According to GW (G0W0@HSE06), monoclinic BClBrI in P2_1/m, monoclinic (biaxial ε_∥ = -0.5%, (010) plane) has a calculated smallest direct gap of 6.745 eV.
According to DFT (r2SCAN), Mg2Pt3In in P-3m1 has a mean interband ε2 from 800 to 2500 nm of 18.
At the DFT (PBEsol) level, tetragonal ZnHg2Cd2Te5 in I-4m2, tetragonal (remark: without LO-TO splitting) shows a highest zone-center phonon of 169 cm-1.
At the DFT (r2SCAN) level, IrP2 in P21/c shows a shear modulus of 144 GPa, a Young's modulus of 351 GPa, a Poisson ratio of 0.22, a density of 9.22 g/cm³, a hydrostatic bulk modulus of 207 GPa and a universal anisotropy index of 0.40. As measured, it has a density of 9.25 g/cm³ (arsenopyrite, 298 K).
According to DFT (r2SCAN), tetragonal Ti3O4 in I4/mmm, tetragonal has a density of 4.97 g/cm³, an energy above competing phases of 40 meV/atom, a cohesive energy of 6.65 eV/atom and a states at Fermi level of 0.30 per eV per atom.
At the r2SCAN+U level, monoclinic Ti3Mn5O16 in Cm, monoclinic shows a mean Bader charge (Mn) of 2.01 e, a mean Bader charge (Ti) of 2.36 e and a mean Bader charge (O) of -1.07 e.
At the r2SCAN+rVV10 level, triclinic C2H3AgN3O4Re in P-1, triclinic shows a hole density of states mass of 8.4 m_e, an effective density of valence states at 300 K of 6.1e+20 per cm³ and a distance to the next valence band of 0.00 eV.
At the PET-OMat-S (machine-learned potential) level, cubic GaAuHf in F-43m, cubic shows a lowest optical phonon at the zone centre (negative if imaginary) of 151.2 cm⁻¹.
At the DFT (r2SCAN) level, orthorhombic GaSc in Cmmm, orthorhombic shows a Neel temperature of 122 K, a mean field temperature of 168 K, a Curie Weiss temperature of 84 K, a magnon bandwidth of 514 meV and a fastest magnon speed of 58 km/s.
At the r2SCAN+rVV10 level, tetragonal BaLiN in P4/nmm, tetragonal shows a density of 4.43 g/cm³, an energy above competing phases of 162 meV/atom and a cohesive energy of 3.30 eV/atom.
At the DFT (r2SCAN) level, monoclinic Al3Mo2V4 in C2/m, monoclinic shows an electrons per atom (filled shells, V 3d) of 3.9, a band centre from the Fermi level (filled shells, V 3d) of -1.47 eV, an electrons per atom (filled shells, Mo 4d) of 5.4, a band centre from the Fermi level (filled shells, Mo 4d) of -2.25 eV, an electrons per atom (filled shells, Al 3p) of 2.3 and a band centre from the Fermi level (filled shells, Al 3p) of -2.98 eV.
At the HSE06+SOC level, In0.3125Al0.6875N/In0.375Ga0.625N on In0.375Ga0.625N(0001) (remark: this method failed a lab check: barrier for holes) shows a hole barrier from the first layer into the second of -0.349 eV.
At the AM05 level, a Ni-on-Ru substitution in cubic AlCuCoRu in F-43m, cubic (1 in every 8 substituted) shows a density of states within about 0.4 eV of the Fermi level of 1.102 states/eV per atom, a spin polarisation near the Fermi level of -35.92 %, a net spin moment of the cell of 11.01 μB and a largest spin moment on one atom of 1.134 μB.
According to r2SCAN+rVV10 with HSE06 band edges, the tetragonal NbP(101)/monoclinic As2Se3(010) interface (remark: this method failed a lab check: a barrier's change between two metals on one substrate) has an electron barrier of 1.16 eV and a hole barrier of 0.80 eV.
According to r2SCAN+SOC, CB electrons in monoclinic Cd2Ba3Sb4 in C2/m, monoclinic (remark: The undoped crystal's own electrons and holes change the coefficient by 10 μV/K or more up to 10²⁰ per cm³ at 300 K, up to 10²⁰ at 600 K and up to 10²⁰ at 900 K, and the second set's often at heavier doping and lower temperature too. Those values hang on the overlap, and on giving electrons and holes the same relaxation time. r2SCAN can close a real gap. HSE06 gives these bands no gap) has a Seebeck coefficient at 300 K (doping 1e+18 per cm³) of -9 μV/K, a Seebeck coefficient at 300 K (doping 1e+19 per cm³) of -11 μV/K, a Seebeck coefficient at 300 K (doping 1e+20 per cm³) of -28 μV/K and a Seebeck coefficient at 300 K (doping 1e+21 per cm³) of -10 μV/K.
According to DFT (PBEsol), tetragonal AuLa3N3 in P4/mmm, tetragonal has a density of states within about 0.2 eV of the Fermi level of 0.265 states/eV per atom.
According to DFT (r2SCAN), tetragonal CoBa3O5 in P4/ncc, tetragonal has a formation energy of -2.4 eV/atom.
At the DFT (r2SCAN) level, orthorhombic Ag2Pd4Ni in Cmmm, orthorhombic shows a volume of 15 Å³/atom.
At the r2SCAN shifted to the HSE06 gap level, rhombohedral Li4NCl in R-3m, rhombohedral shows a refractive index at 589 nm (across c) of 1.97 and a refractive index at 589 nm (along c) of 2.01.
At the DFT (r2SCAN) level, Sc2Mn3Ir in C2/m shows a mean Bader charge (Sc) of 1.50 e, a mean Bader charge (Mn) of -0.24 e and a mean Bader charge (Ir) of -2.27 e.
At the r2SCAN+rVV10 shifted to the HSE06 gap level, rhombohedral NpY3K4Se8 in R-3m, rhombohedral shows a refractive index at 589 nm (across c) of 2.61 and a refractive index at 589 nm (along c) of 2.27.
At the PET-MAD (a learned potential that was trained on r2SCAN), at its own relaxed structure and not DFT's level, cubic thorium(IV) oxide in Fm-3m, cubic shows a formation energy of -4.2 eV/atom. When ThO2 (Fm-3m) is measured, the formation enthalpy is -1230.5 kJ/mol, or -4.2511 eV/atom (single crystal, 298 K).
At the r2SCAN with HSE06 band edges level, a Li-on-Zn substitution in LiNbO3-type zinc metagermanate in R3c, rhombohedral (remark: further charges may be stable) shows a transition level above valence band (0/-1) of 0.68 eV and a transition level below conduction band (0/-1) of 3.00 eV.
According to DFT (LDA), hexagonal Sn2CoMn in P6/mmm, hexagonal (↑↑↓ spin order) has a largest spin moment on one atom of 1.958 μB.
At the DFT (r2SCAN) level, rhombohedral CeLi8S6 in R-3, rhombohedral shows an energy above hull of 9 meV/atom, a cohesive energy of 3.90 eV/atom and a density of 2.46 g/cm³.
According to rev-vdW-DF2, Te substituting for S (site 2 of 2) in Hf5S4Se6 in P-1 (1 in 8) has a substitution energy of 1.5 eV.
According to DFT (r2SCAN), Gd3AmS6 in P21/m has a calculated band gap of 0.1 eV.
According to PET-OMAD-S (machine-learned potential), ZnAl2SnSb4 in I-42m has a shear modulus (Hill average) of 24.59 GPa, a Young's modulus (Hill average) of 62.60 GPa, an elastic constant C11 of 66.64 GPa, an elastic constant C12 of 35.32 GPa, an elastic constant C13 of 35.10 GPa and an elastic constant C33 of 69.83 GPa.
At the DFT (r2SCAN) level, Ti2ZnSn in I4/mmm shows a density of states within about 0.2 eV of the Fermi level of 0.677 states/eV per atom, a mean Fermi velocity of 3.743 10⁵ m/s, a Drude plasma energy (mean over directions) of 4.162 eV, a Drude plasma energy (in the basal plane) of 4.340 eV, a Drude plasma energy (along c) of 3.781 eV and a resistivity times mean free path, ρλ (mean over directions) of 11.66 10⁻¹⁶ Ω m².
According to r2SCAN+U, rhombohedral MoLa3O6 in R-3, rhombohedral has a percent change of axes for 1 percent of volume (a) of 0.08 and a percent change of axes for 1 percent of volume (c) of 0.85.
At the r2SCAN+rVV10 level, C6H8MnN10O2 in Aea2 shows a nearest neighbours (N–H) of 1.02 Å, a nearest neighbours (C–H) of 1.09 Å, a nearest neighbours (C–O) of 1.24 Å, a nearest neighbours (N–N) of 1.31 Å, a nearest neighbours (C–N) of 1.33 Å and a nearest neighbours (Mn–O) of 2.13 Å.
At the DFT (r2SCAN) level, monoclinic Na6BrCl5 in C2/m, monoclinic shows an electron effective mass of 0.40 m_e.